Simulation summary

- GeSi5 in P-3m1, uniaxial strain ε = +2% along [0001]: CHGNet 0.3.0 (machine-learned potential) energy relative to the unstrained cell 2.074 meV/atom, uniaxial stress, positive in tension 1.357 GPa
- K2PrBr5 in Pnma: r²SCAN+rVV10 rms displacement at 298 K (K, a) 0.167 Å, rms displacement at 298 K (K, b) 0.153 Å, rms displacement at 298 K (K, c) 0.173 Å, rms displacement at 298 K (Pr, a) 0.129 Å, rms displacement at 298 K (Pr, b) 0.107 Å, rms displacement at 298 K (Pr, c) 0.117 Å